First-principles data

crystal & space group & system & functional & longest distance from Pd to its first shell of neighbours [Å] & strain normal to the (100) plane [%] \\
\hline
O6 Pd1 Pt2 Sr1 & Cmmm & +3% biaxial strain parallel to (100) & r2SCAN meta-GGA & 2.048 & -2.270 \\